DFT results

## Al2PSb (space group P-4m2)
DFT (PBEsol) results
lowest optical phonon at the zone centre (negative if imaginary): 90.38 cm⁻¹
mean lattice thermal conductivity at 300 K: 32.30 W/(m K)
lattice thermal conductivity across the c axis at 300 K: 36.30 W/(m K)
lattice thermal conductivity along the c axis at 300 K: 24.30 W/(m K)
mean lattice thermal conductivity at 300 K with a single isotope of each element: 33.08 W/(m K)

## α-tantalum hemicarbide (space group P-3m1, trigonal), biaxially strained by -3.6% in the (0001) plane
DFT (r2SCAN) results
lowest optical phonon at the zone centre (negative if imaginary): 130.3 cm⁻¹
resistivity from phonons at 300 K (in the basal plane): 12.68 μΩ cm
resistivity from phonons at 300 K (along c): 13.06 μΩ cm
electron-phonon coupling constant λ: 0.185
electrons' mean free path at 300 K: 19.03 nm
expt.: unstrained Ta2C (P-3m1): resistivity = 49 μΩ cm (293 K)

## zinc oxide (ZnO)
DFT (PBEsol) results
lowest optical phonon at the zone centre (negative if imaginary): 94.81 cm⁻¹
mean lattice thermal conductivity at 300 K: 47.27 W/(m K)
lattice thermal conductivity across the c axis at 300 K: 45.01 W/(m K)
lattice thermal conductivity along the c axis at 300 K: 51.80 W/(m K)
mean lattice thermal conductivity at 300 K with a single isotope of each element: 52.60 W/(m K)
expt.: thermal conductivity = 0.6 W/(cm K), thermal conductivity = 60 W/(m K) (wurtzite, in the basal plane), thermal conductivity = 54 W/(m K) (single crystal, along c, 300 K)

## Mg3Sb2 (space group P-3m1), -1.5% uniaxial strain along [11-20]
DFT (PBEsol) results
lowest optical phonon at the zone centre (negative if imaginary): 75.41 cm⁻¹

## hexagonal hafnium nitride (HfN) (space group P6$_{3}$/mmc, hexagonal), same cell size and shape as NbN
DFT (PBEsol) results
lowest optical phonon at the zone centre (negative if imaginary): 147.6 cm⁻¹
resistivity from phonons at 300 K (in the basal plane): 16.07 μΩ cm
resistivity from phonons at 300 K (along c): 6.405 μΩ cm
electron-phonon coupling constant λ: 0.373
electrons' mean free path at 300 K: 10.04 nm
expt.: unstrained HfN (NaCl type, Fm-3m): resistivity = 32 μΩ cm; unstrained HfN (cubic, Fm-3m): resistivity = 33 μΩ cm (298 K)

## tetragonal TiNbCP (space group P4/mmm, tetragonal)
MACE-MPA-0 (machine-learned potential) results
lowest optical phonon at the zone centre (negative if imaginary): -180.9 cm⁻¹

## Y2ScInN4 (space group R-3m)
DFT (PBEsol) results
lowest optical phonon at the zone centre (negative if imaginary): 93.37 cm⁻¹
mean electronic relative permittivity: 9.879
mean lattice thermal conductivity at 300 K: 8.305 W/(m K)
lattice thermal conductivity across the c axis at 300 K: 9.581 W/(m K)
lattice thermal conductivity along the c axis at 300 K: 5.753 W/(m K)
mean lattice thermal conductivity at 300 K with a single isotope of each element: 8.308 W/(m K)

## hexagonal HfV (space group P-6m2, hexagonal)
PET-OMat-S (machine-learned potential) results
lowest optical phonon at the zone centre (negative if imaginary): 97.97 cm⁻¹

## diamond (carbon), biaxially strained by -1.6% in the (001) plane
DFT (PBEsol) results
lowest optical phonon at the zone centre (negative if imaginary): 1339 cm⁻¹
mean lattice thermal conductivity at 300 K: 2701 W/(m K)
lattice thermal conductivity across the c axis at 300 K: 2683 W/(m K)
lattice thermal conductivity along the c axis at 300 K: 2737 W/(m K)
mean lattice thermal conductivity at 300 K with a single isotope of each element: 3656 W/(m K)
expt.: unstrained C (diamond, Fd-3m): thermal conductivity = 2000 W/(m K) (293 K), thermal conductivity = 2000 W/(m K), thermal conductivity = 19.5 W/(cm K) (300 K)

## Heusler HfPd$_{2}$Ga
DFT (LDA) results
lowest optical phonon at the zone centre (negative if imaginary): 89.58 cm⁻¹

## 2H-SnS2 (space group P-3m1), at 4.5 GPa
DFT (LDA) results
lowest optical phonon at the zone centre (negative if imaginary): 217.8 cm⁻¹

## SrCaZr2O6 (space group Cmmm)
rigid-ion Morse (force field) results
lowest optical phonon at the zone centre (negative if imaginary): -45.45 cm⁻¹

## MgCuO2 (magnesium copper oxide) (space group R3m)
DFT (PBEsol) results
lowest optical phonon at the zone centre (negative if imaginary): 111.1 cm⁻¹

## trigonal CSi$_{2}$ (space group P3m1, trigonal)
DFT (PBEsol) results
lowest optical phonon at the zone centre (negative if imaginary): 117.2 cm⁻¹

## NaMgAs (space group P4/nmm), -2% biaxial strain in the (001) plane
DFT (PBEsol) results
lowest optical phonon at the zone centre (negative if imaginary): 96.63 cm⁻¹
mean lattice thermal conductivity at 300 K: 3.382 W/(m K)
lattice thermal conductivity across the c axis at 300 K: 4.080 W/(m K)
lattice thermal conductivity along the c axis at 300 K: 1.984 W/(m K)
mean lattice thermal conductivity at 300 K with a single isotope of each element: 3.451 W/(m K)

## trigonal HfNbSi (space group P3m1, trigonal)
PET-MAD-S 1.6 (machine-learned potential) results
lowest optical phonon at the zone centre (negative if imaginary): 139.4 cm⁻¹

## hexagonal MoTaS$_{4}$ (space group P-6m2, hexagonal)
rVV10 results
lowest optical phonon at the zone centre (negative if imaginary): 22.84 cm⁻¹

## trigonal Nb$_{4}$Al$_{2}$CN (space group P-3m1, trigonal)
DFT (PBEsol) results
lowest optical phonon at the zone centre (negative if imaginary): 84.02 cm⁻¹
resistivity from phonons at 300 K (in the basal plane): 21.32 μΩ cm
resistivity from phonons at 300 K (along c): 128.9 μΩ cm
electron-phonon coupling constant λ: 0.589
electrons' mean free path at 300 K: 6.295 nm

## NbRuGa2 (space group I-4m2)
DFT (PBEsol) results
lowest optical phonon at the zone centre (negative if imaginary): 100.5 cm⁻¹

## α-diplatinum silicide, under +2.25% shear between [100] and [001]
DFT (PBEsol) results
lowest optical phonon at the zone centre (negative if imaginary): 137.3 cm⁻¹
electron-phonon coupling constant λ: 0.264
electrons' mean free path at 300 K: 35.97 nm

## fluorite-type AuIn$_{2}$
PET-MAD-S 1.6 (machine-learned potential) results
lowest optical phonon at the zone centre (negative if imaginary): 107.9 cm⁻¹

## CuZnN (space group F-43m)
MACE-MPA-0 (machine-learned potential) results
lowest optical phonon at the zone centre (negative if imaginary): -110.8 cm⁻¹

## orthorhombic Ga$_{2}$AlAs$_{3}$ (space group Imm2, orthorhombic)
DFT (PBEsol) results
lowest optical phonon at the zone centre (negative if imaginary): 73.87 cm⁻¹
mean lattice thermal conductivity at 300 K: 30.74 W/(m K)
mean lattice thermal conductivity at 300 K with a single isotope of each element: 31.15 W/(m K)

## AlB2-type titanium diboride (space group P6/mmm, hexagonal), -1.2% uniaxial strain parallel to [1-100]
DFT (r2SCAN) results
lowest optical phonon at the zone centre (negative if imaginary): 517.5 cm⁻¹
electron-phonon coupling constant λ: 0.117
electrons' mean free path at 300 K: 39.08 nm